r2SCAN + spin-orbit coupling run on antifluorite rubidium monoxide (space group Fm-3m), free carriers (electrons) finished: peak relaxation-time-normalized power factor at 300 K = 2.5 ×10¹⁰ W/(m K² s), peak relaxation-time-normalized power factor at 600 K = 6.9 ×10¹⁰ W/(m K² s), peak relaxation-time-normalized power factor at 900 K = 12 ×10¹⁰ W/(m K² s)
HSE06 + spin-orbit coupling run on rubidium lithium sulfate (space group P21/c), free carriers (electrons) finished: peak relaxation-time-normalized power factor at 300 K = 3.2 ×10¹⁰ W/(m K² s), peak relaxation-time-normalized power factor at 600 K = 8.7 ×10¹⁰ W/(m K² s), peak relaxation-time-normalized power factor at 900 K = 16 ×10¹⁰ W/(m K² s)
HSE06 + spin-orbit coupling run on In3SbS6 (space group P21/m), free holes finished: peak relaxation-time-normalized power factor at 300 K = 8.5 ×10¹⁰ W/(m K² s), peak relaxation-time-normalized power factor at 600 K = 16 ×10¹⁰ W/(m K² s), peak relaxation-time-normalized power factor at 900 K = 21 ×10¹⁰ W/(m K² s)
r2SCAN + spin-orbit coupling run on SrCuAs (space group P63/mmc), free holes (remark: The undoped crystal's own electrons and holes change the coefficient by 10 μV/K or more up to 10¹⁹ per cm³ at 300 K, up to 10¹⁹ at 600 K and up to 10²⁰ at 900 K, and the second set's often at heavier doping and lower temperature too. Those values hang on the gap, and on giving electrons and holes the same relaxation time. r2SCAN usually makes a gap too narrow. HSE06 gives these bands a gap of 0.49 eV) finished: maximum PF/τ at 300 K with a Seebeck coefficient of at least 100 μV/K in magnitude = 4.8 ×10¹⁰ W/(m K² s), maximum PF/τ at 900 K with a Seebeck coefficient of at least 100 μV/K in magnitude = 23 ×10¹⁰ W/(m K² s)
r2SCAN + spin-orbit coupling run on ordered Mg0.25Hg0.75S (space group P-43m), free holes (remark: The undoped crystal's own electrons and holes change the coefficient by 10 μV/K or more up to 10¹⁹ per cm³ at 900 K, and the second set's often at heavier doping and lower temperature too. Those values hang on the gap, and on giving electrons and holes the same relaxation time. r2SCAN usually makes a gap too narrow. HSE06 gives these bands a gap of 1.36 eV) finished: peak relaxation-time-normalized power factor at 300 K = 18 ×10¹⁰ W/(m K² s), peak relaxation-time-normalized power factor at 600 K = 49 ×10¹⁰ W/(m K² s), peak relaxation-time-normalized power factor at 900 K = 78 ×10¹⁰ W/(m K² s)
r2SCAN + spin-orbit coupling run on Cu2CdSnSe2S2 (space group Fmm2), free carriers (electrons) (remark: The undoped crystal's own electrons and holes change the coefficient by 10 μV/K or more up to 10¹⁸ per cm³ at 600 K and up to 10¹⁹ at 900 K, and the second set's often at heavier doping and lower temperature too. Those values hang on the gap, and on giving electrons and holes the same relaxation time. r2SCAN usually makes a gap too narrow. HSE06 gives these bands a gap of 0.82 eV) finished: maximum PF/τ at 600 K with a Seebeck coefficient of at least 100 μV/K in magnitude = 2.9 ×10¹⁰ W/(m K² s), maximum PF/τ at 900 K with a Seebeck coefficient of at least 100 μV/K in magnitude = 8.2 ×10¹⁰ W/(m K² s)
HSE run on TmCuPb (space group P63mc), free holes finished: peak relaxation-time-normalized power factor at 900 K = 0.013 ×10¹⁰ W/(m K² s)
HSE06 + spin-orbit coupling run on zircon-type ScAsO4 (space group I41/amd), electrons finished: peak relaxation-time-normalized power factor at 300 K = 5.7 ×10¹⁰ W/(m K² s), peak relaxation-time-normalized power factor at 600 K = 19 ×10¹⁰ W/(m K² s), peak relaxation-time-normalized power factor at 900 K = 35 ×10¹⁰ W/(m K² s)
r2SCAN + spin-orbit coupling run on SrLaAuS3 (space group Cmcm), holes finished: maximum PF/τ at 300 K with a Seebeck coefficient of at least 100 μV/K in magnitude = 6.6 ×10¹⁰ W/(m K² s)
r2SCAN + spin-orbit coupling run on ordered CdSe0.2S0.8 (space group R3m), free holes finished: peak relaxation-time-normalized power factor at 300 K = 2.8 ×10¹⁰ W/(m K² s), peak relaxation-time-normalized power factor at 600 K = 7.7 ×10¹⁰ W/(m K² s)
r2SCAN + spin-orbit coupling run on Zr2Ni2InBi (space group I-42d), holes (remark: The undoped crystal's own electrons and holes change the coefficient by 10 μV/K or more up to 10¹⁹ per cm³ at 600 K and up to 10²⁰ at 900 K, and the second set's often at heavier doping and lower temperature too. Those values, of which some even have their sign reversed, hang on the gap, and on giving electrons and holes the same relaxation time. HSE06 gives these bands a gap of 0.50 eV) finished: peak relaxation-time-normalized power factor at 300 K = 18 ×10¹⁰ W/(m K² s), peak relaxation-time-normalized power factor at 600 K = 37 ×10¹⁰ W/(m K² s), peak relaxation-time-normalized power factor at 900 K = 47 ×10¹⁰ W/(m K² s)
HSE06 + spin-orbit coupling run on Y3SbO7 (space group Cmcm), electrons finished: peak relaxation-time-normalized power factor at 300 K = 3.0 ×10¹⁰ W/(m K² s), peak relaxation-time-normalized power factor at 600 K = 8.0 ×10¹⁰ W/(m K² s), peak relaxation-time-normalized power factor at 900 K = 14 ×10¹⁰ W/(m K² s)